First-principles data

crystal	symmetry	method	surface ionization potential (same functional as the slab calculation) [eV]	surface EA (slab functional) [eV]
AlScCu2O4 (111)	C2/m, #12	DFT (r2SCAN)	4.60	2.32